Simulation summary

Nb2Ir2GaSb in I-42d by r²SCAN → square of the largest thickness-shear coupling factor k 1.2 %, max. e31,f (clamped film) 0.60 C m⁻², energy-harvesting figure of merit FOM_max 1.4 GPa
CsNa3P4O12·4H2O in No. 44 by r²SCAN → square of the largest thickness-shear coupling factor k 2.8 %, max. e31,f (clamped film) 0.12 C m⁻², energy-harvesting figure of merit FOM_max 0.35 GPa
HfOSe in No. 198 by r²SCAN → square of the largest thickness-shear coupling factor k 1.5 %, max. e31,f (clamped film) 0.44 C m⁻², energy-harvesting figure of merit FOM_max 1.3 GPa
LiO4PRb2 in No. 36 by r²SCAN → square of the largest thickness-shear coupling factor k 0.1 %, max. e31,f (clamped film) 0.05 C m⁻², energy-harvesting figure of merit FOM_max 0.04 GPa
Ba2OS in No. 31 by r2SCAN+rVV10 and r2SCAN → square of the largest thickness-shear coupling factor k 7.8 %, max. e31,f (clamped film) 0.76 C m⁻², energy-harvesting figure of merit FOM_max 4.6 GPa
GaIn2MnO6 in No. 1 by r2SCAN+U and HSE06 → square of the largest thickness-shear coupling factor k 4.7 %, max. e31,f (clamped film) 0.83 C m⁻², energy-harvesting figure of merit FOM_max 5.1 GPa
LiH2PO4 (lithium phosphate monobasic) in No. 33 by r²SCAN → square of the largest thickness-shear coupling factor k 3.3 %, max. e31,f (clamped film) 0.09 C m⁻², energy-harvesting figure of merit FOM_max 0.19 GPa
kesterite-type CZGSe by r²SCAN → square of the largest thickness-shear coupling factor k 0.0 %, max. e31,f (clamped film) 0.07 C m⁻², energy-harvesting figure of merit FOM_max 0 GPa
KCoPO4·H2O in No. 7 by r2SCAN+U and HSE06 → square of the largest thickness-shear coupling factor k 2.6 %, max. e31,f (clamped film) 0.34 C m⁻², energy-harvesting figure of merit FOM_max 1.8 GPa
CdHgTe2 in No. 115 by r2SCAN+rVV10 and r2SCAN → square of the largest thickness-shear coupling factor k 0.2 %, max. e31,f (clamped film) 0.09 C m⁻², energy-harvesting figure of merit FOM_max 0.1 GPa
P4PdSi3 in No. 121 by r²SCAN → square of the largest thickness-shear coupling factor k 4.2 %, max. e31,f (clamped film) 0.80 C m⁻², energy-harvesting figure of merit FOM_max 3.5 GPa
verneite (Al2Ca3F14Na2) by r²SCAN → square of the largest thickness-shear coupling factor k 1.0 %, max. e31,f (clamped film) 0.15 C m⁻², energy-harvesting figure of merit FOM_max 0.38 GPa
CrMnNbO6 in No. 102 by r2SCAN+U and HSE06 → square of the largest thickness-shear coupling factor k 0.8 %, max. e31,f (clamped film) 0.59 C m⁻², energy-harvesting figure of merit FOM_max 1.6 GPa
AuGaS2 in Cc by r²SCAN → square of the largest thickness-shear coupling factor k 1.7 %, max. e31,f (clamped film) 0.23 C m⁻², energy-harvesting figure of merit FOM_max 0.65 GPa
ZnAlBS4 in I-4 by r²SCAN → square of the largest thickness-shear coupling factor k 0.6 %, max. e31,f (clamped film) 0.18 C m⁻², energy-harvesting figure of merit FOM_max 0.49 GPa
CuRuF5 in Imm2 by PBEsol+U → square of the largest thickness-shear coupling factor k 0.0 %, max. e31,f (clamped film) 0.00 C m⁻², energy-harvesting figure of merit FOM_max 0 GPa